Computed values

We ran r2SCAN + SOC on HfMn2Ba3O9 (No. 194) and found that its magnetic anisotropy constant is -0.15 MJ/m³ and its magnetic anisotropy energy is -0.091 meV per magnetic atom.
We ran r2SCAN + SOC on NiMn3Zr2 (No. 166) and found that its magnetic anisotropy constant is -0.78 MJ/m³, its magnetic anisotropy energy is -0.12 meV per magnetic atom and its spin magnetisation is 0.89 T.